r2SCAN+SOC predicts that Cu2MoSe4 in I-42m, #121 (remark: The undoped crystal's own electrons and holes change the coefficient by 10 μV/K or more up to 10¹⁸ per cm³ at 900 K, and the second set's often at heavier doping and lower temperature too. Those values hang on the gap, and on giving electrons and holes the same relaxation time. r2SCAN usually makes a gap too narrow. HSE06 gives these bands a gap of 1.51 eV) has a S (undoped, 600 K) of 321 μV/K and a S (undoped, 900 K) of 270 μV/K.
r2SCAN+SOC predicts that SrCuBi in P6_3/mmc, #194 (remark: The undoped crystal's own electrons and holes change the coefficient by 10 μV/K or more up to 10¹⁹ per cm³ at 300 K, up to 10²⁰ at 600 K and up to 10²⁰ at 900 K, and the second set's often at heavier doping and lower temperature too. Those values, of which some even have their sign reversed, hang on the overlap, and on giving electrons and holes the same relaxation time. r2SCAN can close a real gap) has an undoped a-axis Seebeck coefficient at 300 K of -25 μV/K, an undoped a-axis Seebeck coefficient at 600 K of -18 μV/K, an undoped a-axis Seebeck coefficient at 900 K of -15 μV/K, an intrinsic c-axis thermopower at 300 K of -66 μV/K, an intrinsic c-axis thermopower at 600 K of -74 μV/K and an intrinsic c-axis thermopower at 900 K of -73 μV/K.
r2SCAN+SOC predicts that SrIn2P2 in P6_3/mmc, #194 (remark: The undoped crystal's own electrons and holes change the coefficient by 10 μV/K or more up to 10¹⁸ per cm³ at 900 K, and the second set's often at heavier doping and lower temperature too. Those values hang on the gap, and on giving electrons and holes the same relaxation time. r2SCAN usually makes a gap too narrow. HSE06 gives these bands a gap of 1.03 eV) has an undoped a-axis Seebeck coefficient at 600 K of -498 μV/K, an undoped a-axis Seebeck coefficient at 900 K of -370 μV/K, an intrinsic c-axis thermopower at 600 K of 353 μV/K and an intrinsic c-axis thermopower at 900 K of 372 μV/K.
r2SCAN+SOC predicts that LaAgOTe in P4/nmm, #129 has an undoped a-axis Seebeck coefficient at 900 K of 587 μV/K and an intrinsic c-axis thermopower at 900 K of -726 μV/K.